Computed values

DFT-r2SCAN predicts that tetragonal La3Mg [P4/mmm] has a magnetic moment of 0.00 μB/formula unit.
r2SCAN+rVV10 gives NiAs-type TiAs [P63/mmc] a net magnetic moment per f.u. of 0.00 μ_B.
DFT-HSE06 predicts that tetragonal AlIrTeO6 [P42nm] has a magnetic moment per formula unit of 0.00 μB.
r2SCAN+rVV10 gives Mo2Te3 [P21/m] a net moment per formula unit of 0.00 μB.